Simulation summary

compound	symmetry	case	theory	calculated band gap [eV]
GaO	Immm	(001) plane strained biaxially by +4.5%	DD-PBE0	2.65